Computed values

Cd$_2$GeO$_4$ (cadmium orthogermanate) in Cmcm
functional: r²SCAN
unit cell volume (Z = 4): 373.8 Å³

AgNO$_2$ (silver(I) nitrite) in Imm2
functional: r2SCAN+D4
volume of the conventional unit cell (8 atoms): 103.3 Å³